At the r2SCAN+rVV10 level, Cd$_{3}$Ga$_{2}$Te$_{6}$ (C2, monoclinic) shows a n(Cd 4d) per atom summed over filled states of 10, an occupied Cd 4d band center relative to the valence band maximum of -8.49 eV, a n(Ga 4s) per atom summed over filled states of 1.1, an occupied Ga 4s band center relative to the valence band maximum of -7.03 eV, a n(Ga 4p) per atom summed over filled states of 1.9 and a n(Te 5s) per atom summed over filled states of 1.8.
At the r²SCAN level, Pd$_{2}$Pt$_{3}$In$_{2}$ (C2/m, monoclinic) shows a n(In 5p) per atom summed over filled states of 2.1 and a centre of gravity of the occupied In 5p states with respect to the Fermi energy of -4.19 eV.